Computed values

Formula  Space group  Theory  Result
monoclinic Ge$_2$BiSbTe$_2$Se$_3$  Cm, #8  DFT-PBE  cell volume 542.6 Å³; number of atoms in the cell 18
triclinic Mg$_5$CdS$_2$Se$_2$Te$_2$  P1, #1  hybrid DFT (HSE06)  unit cell volume 331.8 Å³; number of atoms in the cell 12
K2WMo2O10  P212121  r2SCAN+U+rVV10  unit cell volume 869.4 Å³; number of formula units Z 4
tetragonal SrScPd$_2$Al  I$\bar{4}$m2, #119  MACE-MPA-0 (machine-learned potential)  unit cell volume 220.6 Å³; number of formula units Z 2